Computed values

We ran EAM (force field) on TiW2 (No. 194) and found that its volume per atom is 18 Å^3/atom.
We ran r²SCAN on Na4Pd3IrO8 (C2/m) and found that its formation energy is -1.1 eV per atom.
We ran r2SCAN+rVV10 on a ZnTe (100)/La4O4Se3 (100) stack and found that its work of separation per unit area is 0.511 J/m2, its shortest distance across the interface is 1.97 angstrom and its interfacial dipole energy is 1.38 eV.
We ran r²SCAN on Ba2Au3ZnIn4 (No. 115) and found that its perceptual lightness L* is 85, its CIELAB a* is -2, its yellowness (b*) is 14 and its chroma C* is 14.
We ran r²SCAN on Sc6As3TeS2 (No. 12) and found that its shear modulus μ is 59.1 GPa, its Young's modulus E is 145 GPa, its Poisson ratio is 0.22, its D_calc is 4.65 g/cm^3, its bulk modulus is 87.5 GPa and its universal anisotropic index is 0.45.
When VMnNi2 (No. 123) is calculated with r²SCAN, the V 3d projected DOS at the Fermi level (states/eV per V atom) is 0.68, the Mn 3d projected DOS at the Fermi level (states/eV per Mn atom) is 0.18 and the Ni 3d projected DOS at the Fermi level (states/eV per Ni atom) is 0.26.
We ran r2SCAN with spin–orbit coupling on Ag2Mg2TeO6 (No. 12) and found that its thermopower S (undoped, best-conducting direction, 900 K) is -667 μV K⁻¹, its intrinsic thermopower along the second most conductive direction at 900 K is -448 μV K⁻¹ and its 900 K undoped thermopower along the axis of third-highest σ is -531 μV K⁻¹.
When BaMoAsO6 (No. 149) is calculated with r2SCAN+U, the first-order pressure coefficient of the electronic gap is 3.6 meV/GPa, the calculated volumetric deformation potential of the energy gap is -0.33 eV, the calculated volume deformation potential of the minimum direct band gap is -0.71 eV, the logarithmic volume derivative of the magnetic moment is 0.12 and the bulk modulus is 91.3 GPa.